Computed values

r2SCAN run on CsAgCl2 (cesium silver chloride) (Cmce) finished: density ρ = 3.84 g/cm³, decomposition energy ΔEd (compound minus competing phases) = 29 meV/atom, energy of cohesion = 2.98 eV/atom
r2SCAN run on Ba2AgUO6 (I4/m) finished: density ρ = 7.45 g/cm³, energy of cohesion = 5.65 eV/atom
r2SCAN run on Ca2YFe2N5 (calcium yttrium iron nitride) (Immm) finished: density ρ = 4.64 g/cm³, energy of cohesion = 4.91 eV/atom, total density of states (TDOS) at EF = 0.36 per eV per atom
r2SCAN run on La4NpS5 (lanthanum neptunium sulfide) (I4/m) finished: density ρ = 6.34 g/cm³, decomposition energy ΔEd (compound minus competing phases) = 11 meV/atom, energy of cohesion = 5.84 eV/atom, total density of states (TDOS) at EF = 0.58 per eV per atom
r2SCAN run on BiScMoO6 (Pca21) finished: density ρ = 6.48 g/cm³, decomposition energy ΔEd (compound minus competing phases) = 30 meV/atom, energy of cohesion = 5.62 eV/atom
r²SCAN+rVV10 run on Sc2ClF5 (Imm2) finished: density ρ = 2.87 g/cm³, decomposition energy ΔEd (compound minus competing phases) = 26 meV/atom, energy of cohesion = 5.73 eV/atom
PBEsol run on AlTaC2 (aluminum tantalum carbide) (R-3m) finished: density ρ = 9.331 g/cm³, average nearest-neighbor distance = 2.172 Å, unit cell dimension a = 3.097 Å, cell length c = 14.90 Å, ⟨dNN⟩ (Al site, 6-fold coordination) = 2.167 Å
r²SCAN+U run on V2O3F (Pc) finished: density ρ = 4.86 g/cm³ [experimental value: V2O3F (rutile, P42/mnm): density = 4.57 g/cm³ (X-ray density, X-ray cell)]
r²SCAN+rVV10 run on K2Na(BF4)3 (C2) finished: density ρ = 2.24 g/cm³, decomposition energy ΔEd (compound minus competing phases) = 44 meV/atom, energy of cohesion = 5.02 eV/atom
PBE run on Na7LiCaAs (sodium lithium calcium arsenide) (P4/nmm) finished: density ρ = 1.46 g/cm³, decomposition energy ΔEd (compound minus competing phases) = 39 meV/atom, energy of cohesion = 1.69 eV/atom, total density of states (TDOS) at EF = 0.37 per eV per atom
r²SCAN+rVV10 run on La(OH)3·5H2O (Cm) finished: density ρ = 2.28 g/cm³, decomposition energy ΔEd (compound minus competing phases) = 63 meV/atom, energy of cohesion = 3.95 eV/atom
rev-vdW-DF2 run on LiSn2As2 (lithium tin arsenide) (R-3m) finished: density ρ = 5.35 g/cm³, decomposition energy ΔEd (compound minus competing phases) = 50 meV/atom, total density of states (TDOS) at EF = 0.44 per eV per atom
r2SCAN run on Ag2CsHS2 (P3m1) finished: density ρ = 4.85 g/cm³, decomposition energy ΔEd (compound minus competing phases) = 116 meV/atom
r2SCAN run on VBO4 (I41/amd) finished: density ρ = 4.40 g/cm³, decomposition energy ΔEd (compound minus competing phases) = 157 meV/atom, energy of cohesion = 6.05 eV/atom
PBEsol run on Ga4AsN3 (P-43m) finished: density ρ = 5.946 g/cm³, average nearest-neighbor distance = 2.053 Å, unit cell dimension a = 4.799 Å, mean interatomic distance between arsenic and its 4 nearest neighbouring atoms = 2.272 Å, mean interatomic distance between nitrogen and its 4 nearest neighbouring atoms = 2.022 Å
PBEsol run on Pt8Si (platinum silicide) (Cmmm) finished: density ρ = 19.34 g/cm³, total density of states (TDOS) at EF = 1.25 per eV per atom
r²SCAN+rVV10 run on AgI (silver monoiodide) (Cmcm) finished: density ρ = 6.40 g/cm³, decomposition energy ΔEd (compound minus competing phases) = 74 meV/atom, energy of cohesion = 2.51 eV/atom [experimental value: AgI (phase not stated): density = 5.67 g/cm³ (298 K), cohesive energy = 108 kcal/mol]
r2SCAN run on PbCaTeO6 (P312) finished: density ρ = 6.19 g/cm³, energy of cohesion = 4.32 eV/atom
r2SCAN run on TaIrGe (tantalum iridium germanide) (F-43m) finished: density ρ = 13.82 g/cm³, decomposition energy ΔEd (compound minus competing phases) = -190 meV/atom, energy of cohesion = 7.02 eV/atom
PBEsol run on NaCl-type thorium(IV) carbide finished: density ρ = 10.92 g/cm³, total density of states (TDOS) at EF = 0.55 per eV per atom [experimental value: density = 10.605 g/cm³ (X-ray)]
r2SCAN run on LiMn3S4 (lithium manganese sulfide) (I-42m) finished: density ρ = 3.02 g/cm³, decomposition energy ΔEd (compound minus competing phases) = 60 meV/atom, energy of cohesion = 3.97 eV/atom, total density of states (TDOS) at EF = 0.27 per eV per atom
r2SCAN run on Cs-Au-Sn compound Cs5Au3Sn2 (P-4) finished: density ρ = 5.11 g/cm³, decomposition energy ΔEd (compound minus competing phases) = 63 meV/atom, energy of cohesion = 2.34 eV/atom
PBE run on MgGaGe (magnesium gallium germanide) (P4/nmm) finished: density ρ = 4.50 g/cm³, decomposition energy ΔEd (compound minus competing phases) = 124 meV/atom, energy of cohesion = 2.63 eV/atom, total density of states (TDOS) at EF = 0.42 per eV per atom
r2SCAN run on TcSb2 (technetium antimonide) (I4/mcm) finished: density ρ = 9.34 g/cm³, energy of cohesion = 3.71 eV/atom, total density of states (TDOS) at EF = 0.511 per eV per atom
r2SCAN run on pyrochlore Ru2Hg2O7 finished: density ρ = 8.89 g/cm³, decomposition energy ΔEd (compound minus competing phases) = -59 meV/atom, energy of cohesion = 3.90 eV/atom
PBE run on LiBiF6 (lithium hexafluorobismuthate) (R-3) finished: density ρ = 4.48 g/cm³, decomposition energy ΔEd (compound minus competing phases) = -97 meV/atom, energy of cohesion = 3.56 eV/atom
PBE run on NaTaH6 (sodium tantalum hydride) (P4/nbm) finished: density ρ = 5.42 g/cm³, decomposition energy ΔEd (compound minus competing phases) = 15 meV/atom, energy of cohesion = 2.92 eV/atom, total density of states (TDOS) at EF = 0.09 per eV per atom
r²SCAN+U run on K3Ni2F8 (potassium nickel fluoride) (Amm2) finished: density ρ = 3.55 g/cm³, decomposition energy ΔEd (compound minus competing phases) = 21 meV/atom
PBE run on ScHf2Pt3Sn3 (I-4m2), no spin finished: density ρ = 11.33 g/cm³, energy of cohesion = 5.76 eV/atom, total density of states (TDOS) at EF = 0.44 per eV per atom
PBE run on CsIF4 (I4/mcm) finished: density ρ = 3.63 g/cm³, decomposition energy ΔEd (compound minus competing phases) = -41 meV/atom, energy of cohesion = 3.08 eV/atom
r²SCAN+rVV10 run on LiLa2FeO6 (lithium lanthanum iron oxide) (R-3) finished: density ρ = 6.55 g/cm³, energy of cohesion = 6.06 eV/atom
r2SCAN run on MnCo2B3 (Pnma) finished: density ρ = 7.19 g/cm³, decomposition energy ΔEd (compound minus competing phases) = 48 meV/atom, energy of cohesion = 5.51 eV/atom, total density of states (TDOS) at EF = 0.27 per eV per atom